Y5NS4 (space group #139)
functional: r2SCAN
volume-normalized absorption cross section of a small nanosphere in water (400–700 nm): 49 μm²/μm³
volume-normalized absorption cross section of a small nanosphere in water (700–1350 nm): 5.3 μm²/μm³

MnSrSb2 (space group #129)
functional: r2SCAN+rVV10
volume-normalized absorption cross section of a small nanosphere in water (400–700 nm): 17 μm²/μm³
volume-normalized absorption cross section of a small nanosphere in water (700–1350 nm): 9.4 μm²/μm³

BeScB4 (space group #55)
functional: r2SCAN
volume-normalized absorption cross section of a small nanosphere in water (400–700 nm): 18 μm²/μm³
volume-normalized absorption cross section of a small nanosphere in water (700–1350 nm): 5.7 μm²/μm³

ZrSc (space group #12)
functional: r2SCAN
volume-normalized absorption cross section of a small nanosphere in water (400–700 nm): 14 μm²/μm³
volume-normalized absorption cross section of a small nanosphere in water (700–1350 nm): 5.1 μm²/μm³

AgPt4Pd4 (space group #139)
functional: r2SCAN
volume-normalized absorption cross section of a small nanosphere in water (400–700 nm): 14 μm²/μm³
volume-normalized absorption cross section of a small nanosphere in water (700–1350 nm): 2.3 μm²/μm³

GaMn2Se4 (space group #227)
functional: r2SCAN
volume-normalized absorption cross section of a small nanosphere in water (400–700 nm): 9.2 μm²/μm³
volume-normalized absorption cross section of a small nanosphere in water (700–1350 nm): 12 μm²/μm³

K3Au5Tl (space group Imma)
functional: r2SCAN
volume-normalized absorption cross section of a small nanosphere in water (400–700 nm): 24 μm²/μm³
volume-normalized absorption cross section of a small nanosphere in water (700–1350 nm): 6.4 μm²/μm³

AlPt6Ta (space group #123)
functional: r2SCAN
volume-normalized absorption cross section of a small nanosphere in water (400–700 nm): 7.2 μm²/μm³
volume-normalized absorption cross section of a small nanosphere in water (700–1350 nm): 2.4 μm²/μm³

Rh2Pt3Se10 (space group #164)
functional: r2SCAN+rVV10
volume-normalized absorption cross section of a small nanosphere in water (400–700 nm): 13 μm²/μm³
volume-normalized absorption cross section of a small nanosphere in water (700–1350 nm): 5.0 μm²/μm³

Ru5Nb3 (space group #65)
functional: r2SCAN
volume-normalized absorption cross section of a small nanosphere in water (400–700 nm): 6.5 μm²/μm³
volume-normalized absorption cross section of a small nanosphere in water (700–1350 nm): 3.2 μm²/μm³

Mg5Pt6In (space group Immm)
functional: r2SCAN
volume-normalized absorption cross section of a small nanosphere in water (400–700 nm): 19 μm²/μm³
volume-normalized absorption cross section of a small nanosphere in water (700–1350 nm): 5.0 μm²/μm³

PdP3 (space group Im-3)
functional: r2SCAN
volume-normalized absorption cross section of a small nanosphere in water (400–700 nm): 12 μm²/μm³
volume-normalized absorption cross section of a small nanosphere in water (700–1350 nm): 4.4 μm²/μm³